Simulation summary

Compound	Symmetry	Method	Cell volume V [Å³]	Number of formula units Z
chalcopyrite AgGaSe2	I-42d	B3LYP	424.0	4